La6C2InSb [Fm-3m] was studied in HSE06, where its polycrystalline Poisson's ratio ν (Hill average) equals 0.215, its isotropic aggregate V_P equals 4.460 km/s, its v_t (polycrystal) equals 2.688 km/s and its θ_D^el equals 290.2 K. O_P in cubic Mg3P2 (site 24d at 0.27 0 0.25) was studied in r²SCAN with HSE06 band edges, where its free-to-bound emission linewidth at 300 K (hole capture in charge state 0) equals 0.46 eV. Zr3O2 [R3m, #160] was studied in r²SCAN, where its net magnetization equals 0.0 μB/atom. The (130) face of Cs2SiP2 [Ibam, #72] was studied in r²SCAN, where its surface energy γ equals 0.2 J m-2. Within PBEsol, NaAuTe [P63/mmc] is found to have a formation energy of -0.5 eV/atom. C_i migration in α-quartz GeO2 (q = +4) was studied in RPA+ on r²SCAN's orbitals (remark: r2SCAN's barrier changed by +0.40 eV from the smaller supercell to the larger, so it may not be converged in the cell's size; In r2SCAN a form with the displaced host atom further from the guest, or the host further rearranged, lies up to 0.3 eV below the lowest compact form; this method missed its lab check), where its barrier to long-range migration in 3D equals 1.49 eV. Within r²SCAN+rVV10, WCr2PtC [P4/mmm, #123] is found to have a net magnetization of 0.0 μB/atom. S_O in ZnSeO3 [Pnma, #62] (site 8d at 0.19 0.08 0.37, in the growth that favours it most) was studied in r²SCAN with HSE06 band edges (remark: further charges may be stable), where its E_f(q = -2, E_F = E_VBM) equals 12.27 eV, its E_f(q = -3, E_F = E_VBM) equals 16.04 eV and its E_f(q = -4, E_F = E_VBM) equals 19.69 eV. Within r²SCAN+rVV10 with HSE06 band edges, the BaAgP(10-10) [P6_3/mmc]/MgTa2O6(100) [P4_2/mnm] interface is found to have a valence band offset E_v(BaAgP) − E_v(MgTa2O6) of 4.03 eV and a conduction band offset E_c(BaAgP) − E_c(MgTa2O6) of 0.323 eV. Within r²SCAN with HSE06 band edges, a largely disordered Ba3Ir/a-ZrO2 stack, with 2 O/nm² at the interface (remark: a learned potential made the glass; doubtful) is found to have a barrier height Φ_Bp of 4.411 eV. Ge_P in PtSi3P2 [P1, #1] (site 1a at 0.44 0.68 0.33, in the growth that favours it most) was studied in r²SCAN with HSE06 band edges, where its E_f(q = 0, E_F = E_VBM) equals 1.00 eV and its E_f(q = -1, E_F = E_VBM) equals 1.01 eV. Ca3Ga3Si2SbO14 [P321, #150] (-1.5% biaxial strain in the (0001) plane) was studied in SevenNet-l3i5 (machine-learned potential), where its volume equals 13 Å3/atom. Within r²SCAN + spin-orbit coupling, Sr2FeTaO6 [Fm-3m] is found to have a magnetocrystalline anisotropy constant of -0.058 MJ/m³ and a magneto-crystalline anisotropy energy E_MCA of -0.046 meV per magnetic atom. Ba6GaSb2 [P-62m, #189] was studied in r²SCAN+rVV10, where its total spin magnetic moment with spin-orbit coupling equals 0.85 μB per formula unit. CuSn3 [Pm-3m] (on the lattice of CuIn3) was studied in WC (remark: doubtful), where its mean density of states in a window of roughly ±0.2 eV centred on E_F equals 0.316 states/eV per atom and its Fermi velocity averaged over the Fermi surface equals 10.10 10⁵ m/s. Within r²SCAN, Pt2Ga5 [C2/c, #15] is found to have an unscreened Drude plasma energy of 3.50 eV, a lowest unscreened intraband plasma energy over electric-field directions of 3.14 eV, an energy of the lowest plasmon mode of 15.16 eV, a solar absorptance α_s (opaque) of 39 %, a luminous transmittance of a 10 nm thick film of 13 % and a hyperbolic spectral bandwidth Δ(ħω) of 0.00 eV.